Calculated properties

SnP4O11 [P21/c] by DFT-r2SCAN => volume of the unit cell 988.2 Å³, number of atoms in the cell 64
Cr₂HfCN₂ [I4/mmm] by SevenNet-l3i5 (machine-learned potential) (remark: not the ground state) => unit cell volume 123.1 Å³, number of formula units Z 2
NH₄SmHP₃O₁₀ [P1̄] by r²SCAN+rVV10 => cell volume (Z = 2) 419.2 Å³
RbIO3 [R3m] by DFT-PBE => volume of the unit cell (hexagonal axes, 15 atoms) 300.3 Å³